{"formula": "Ca2LaO6Sb", "sg": "#7", "case": "temperature: 300", "xc": "Boltzmann equation in PET-MAD, on a structure that the potential relaxed and DFT didn't", "wave-like tunneling fraction of κL at 300 K from the Boltzmann transport equation with a machine learning potential [%]": 20, "4ph share of the total scattering rate of heat-carrying phonons at 300 K (phonon BTE with an ML potential) [%]": 9, "phonon mean free path at 50% cumulative lattice thermal conductivity at 300 K (BTE, machine-learning potential) [nm]": 22.4}